Simulation summary

Crystal, Symmetry, Functional, Cell volume per atom [Å3/atom]
Mg2Zr2Se2S3, P-3m1, DFT-r2SCAN, 20.5